Crystal & Space group & Case & Method & Remark & Result & expt. \\
\hline
Rh4SiP & R-3m & - & LDA & - & density of electronic states g(E) within roughly 0.4 eV on either side of the Fermi level 0.583 states/eV per atom & - \\
Li2V(CO3)2 & P21/c & - & r2SCAN+U & - & electron effective mass for density of states calculations 7.0 m0; effective density of states at the conduction band edge at 300 K 4.6e+20 cm^-3; energy offset of the next same-spin conduction band 0.22 eV; effective mass of a hole (m*$_{h}$) 11 m0; valence-band density-of-states effective mass 15 m0; VB effective density of states at 300 K 1.4e+21 cm^-3 & - \\
Sc$_{2}$AsSe & P4/mmm, No. 123 & - & TM & - & cell volume per atom 20.1 Å³/atom & - \\
CaCu5-type Ni$_{5}$La (10-11) & - & top layer LaNi$_{2}$, then Ni & r2SCAN & - & WF 3.18 eV & Ni5La (phase not stated): work function 3.47 eV (1200 to 1450 K, thermionic, at maximum emission current, thermionic emission) \\
Al$_{3}$Cu$_{2}$Mg$_{2}$ & C2/m, No. 12 & - & r2SCAN & - & Cu 3d projected DOS at the Fermi level (states/eV per Cu atom) 0.063; Al 3p projected DOS at the Fermi level (states/eV per Al atom) 0.31 & - \\
Al$_{13}$Pd$_{2}$ & P-1, No. 2 & - & r2SCAN & - & Im ε$_{inter}$ at ħω = 3 eV 15; Im ε$_{inter}$ at ħω = 5 eV 4.4 & - \\
glassy SiCaON (25.2 at.% Si, 17.5 at.% Ca, 36.1 at.% O and 21.2 at.% N) & - & - & r2SCAN & a learned potential made the glass & static relative permittivity 10.968 & - \\
RuNaCl$_{6}$ & R-3m, No. 166 & - & r2SCAN+rVV10 & - & cell volume per atom 27.8 Å³/atom & - \\
MnK$_{6}$Se$_{4}$ & P6$_{3}$mc, No. 186 & - & r2SCAN+rVV10 & - & ∂E$_{g}$/∂p 40.4 meV/GPa; theoretical V(dE_g/dV) -0.89 eV; theoretical dE_g^dir/d ln V -0.84 eV; volume dependence of the magnetic moment, ∂ln m/∂ln V 0.02; bulk modulus 22.0 GPa & - \\
C6H18ClN3O7S & P31c & - & r2SCAN+rVV10 & - & H–O nearest-neighbor distance 0.98 angstrom; H–N nearest-neighbor distance 1.03 angstrom; C–H nearest-neighbor distance 1.09 angstrom; O–S nearest-neighbor distance 1.48 angstrom; H–Cl nearest-neighbor distance 2.11 angstrom & - \\
CH$_{5}$NaO$_{6}$P$_{2}$ & P2$_{1}$/c, No. 14 & - & HSE06 & - & theoretical band gap 7.79 eV & - \\
Bi$_{2}$Se$_{2}$S & R-3m, No. 166 & - & r2SCAN+rVV10 & - & maximum phonon wavenumber 251 cm-1; highest LO phonon frequency at Γ 249 cm-1; average phonon frequency 115 cm-1; T$_{D}$ derived from the average phonon frequency 221 K; width of the widest forbidden frequency range between phonon bands 0 cm-1; energy of zero-point lattice vibrations 21.4 meV/atom & - \\
Pb$_{3}$Te$_{2}$Br$_{2}$ & C2/m, No. 12 & - & PBEsol & - & bulk modulus B$_{0}$ 14 GPa & - \\
glassy hafnium yttrium silicon oxide (Y/(Hf+Y+Si) = 0.19, Si/(Hf+Y+Si) = 0.1) & - & - & r2SCAN+rVV10 & a learned potential made the glass & constant-volume specific heat (harmonic approximation, 500 K) 0.363 J g⁻¹ K⁻¹; constant-volume specific heat (harmonic approximation, 600 K) 0.376 J g⁻¹ K⁻¹ & - \\
C$_{10}$H$_{8}$CdN$_{2}$O$_{4}$S & P-42$_{1}$m, No. 113 & - & r2SCAN+rVV10 & - & bulk modulus 37.3 GPa & - \\
Ni$_{3}$Sc$_{5}$Y$_{2}$ & Cmc2$_{1}$, No. 36 & - & r2SCAN & - & theoretical band gap 0.00 eV & - \\
YBS$_{3}$ & C2/m, No. 12 & biaxially strained by +0.75% in the (001) plane & PBEsol & - & theoretical smallest valence-to-conduction band gap at the same k-point 1.454 eV & - \\
CaBaP$_{4}$O$_{12}$ & P2$_{1}$/c, No. 14 & - & r2SCAN & - & cell volume per atom 14.2 Å³/atom & - \\
VO$_{2}$ & Pnma, No. 62 & - & r2SCAN+U & - & VB effective density of states at 300 K 2e+20 cm^-3; ΔE to next VB (same spin) 0.00 eV; energy distance to the opposite-spin VBM 1.48 eV & - \\
Ba2SrGa2Al3 & P63/mmc & - & r2SCAN & - & V$_{zz}$ at the Ba nucleus 0.10 ×10²¹ V/m²; EFG asymmetry parameter η at the Ba site 0.00; magnitude of the Ba quadrupole coupling constant 0.581 MHz; maximum barium nuclear quadrupole resonance (NQR) frequency 0.290 MHz; V$_{zz}$ at the Sr nucleus -0.34 ×10²¹ V/m²; EFG asymmetry parameter η at the Sr site 0.00 & - \\
CdCu$_{2}$GeSeTe$_{3}$ & Cm, No. 8 & biaxially strained by -1.5% in the (001) plane & HSE03+SOC & - & theoretical band gap 0.33 eV & - \\
Nb2Ir3 & Immm & - & MACE-MPA-0 (machine-learned potential) & - & frequency of the lowest Γ-point optical mode (negative values denote imaginary frequencies) 68.17 cm-1 & - \\
Mg(BF4)2 & C2/m & electrons & HSE06+SOC & - & Seebeck coefficient α for a doping density of 1e+18/cm³ at 300 K -434 μV/K; Seebeck coefficient α for a doping density of 1e+19/cm³ at 300 K -241 μV/K; Seebeck coefficient α for a doping density of 1e+20/cm³ at 300 K -84 μV/K & - \\
NiTa$_{2}$S$_{5}$ & Cmcm, No. 63 & - & HSE06+SOC & - & intrinsic electrical conductivity in the a direction divided by the relaxation time at 300 K 0.0018 ×10¹⁸ per Ω m s; intrinsic electrical conductivity in the a direction divided by the relaxation time at 600 K 0.41 ×10¹⁸ per Ω m s; intrinsic electrical conductivity in the a direction divided by the relaxation time at 900 K 2.8 ×10¹⁸ per Ω m s; conductivity-to-relaxation-time ratio (undoped, b direction, 300 K) 3.8e-05 ×10¹⁸ per Ω m s & - \\
PbInPt$_{10}$ & Pmmm, No. 47 & - & HSE06 & - & theoretical band gap 0.00 eV & - \\
In$_{7}$Mg & Fm-3m, No. 225 & - & HSE12s & - & theoretical band gap 0.00 eV & - \\
RuCoFeGe & F-43m, No. 216 & - & r2SCAN & - & shear modulus 81.8 GPa; Young's modulus 219 GPa; Poisson ratio (ν) 0.34; density 9.57 g/cc; bulk modulus 224 GPa; universal elastic anisotropy index 1.1 & - \\
MgZnGa2 & Pnma & - & r2SCAN & - & Zn 3d projected DOS at the Fermi level (states/eV per Zn atom) 0.012; Ga 4s projected DOS at the Fermi level (states/eV per Ga atom) 0.092; Ga 4p projected DOS at the Fermi level (states/eV per Ga atom) 0.28 & - \\
C15 LuIr$_{2}$(111)/cubic MgSe$_{2}$(100) & - & - & r2SCAN+rVV10 & - & shortest interfacial contact distance 2.39 angstrom; potential step due to the interface dipole -0.72 eV & - \\
GeS$_{2}$ & I-42d, No. 122 & point defect V$_{S}$ & HSE06 & - & (2+/0) charge transition level above the VBM 0.92 eV; (2+/0) charge transition level below the CBM 2.78 eV; (0/−) charge transition level above the VBM 2.41 eV; (0/−) charge transition level below the CBM 1.29 eV; (−/2−) charge transition level above the VBM 2.59 eV; (−/2−) charge transition level below the CBM 1.11 eV & - \\
glassy silicon zirconium germanium oxide (Si$_{0.61}$Zr$_{0.21}$Ge$_{0.18}$O$_{2}$) & - & - & r2SCAN+rVV10 & a learned potential made the glass & constant-volume specific heat (harmonic approximation, 500 K) 0.751 J g⁻¹ K⁻¹; constant-volume specific heat (harmonic approximation, 600 K) 0.793 J g⁻¹ K⁻¹ & - \\
YZnPb & P63/mmc & - & PBEsol & - & cell volume per atom 23.3 Å³/atom & - \\